Ge by DFT-LDA → cell volume V (8 atoms) 182.2 Å³
BaCoSiO4 (P1) by r2SCAN+U → unit-cell volume 211.3 Å³, number of atoms in the cell 14
Cs20Li2Ag8BiTa9Te40 (F222) by r2SCAN+rVV10 → cell volume V (320 atoms) 12890 Å³, volume per atom 40.27 Å³
Mo3Rh (Pm-3n) by r²SCAN → cell volume V (8 atoms) 121.6 Å³
GaAl7N8 (Cm) by r²SCAN → volume of the unit cell 337.0 Å³, number of atoms in the cell 32
WGe2 (P6222) by HSE → unit-cell volume 134.4 Å³, number of formula units Z 3
Cu3Ga2Sb3 (P3) by r2SCAN+rVV10 → unit cell volume 1742 Å³, number of atoms in the cell 80, volume per atom 21.77 Å³
Sr2CoBON (P4/nmm) by r2SCAN+rVV10 → cell volume 173.4 Å³, number of atoms in the cell 12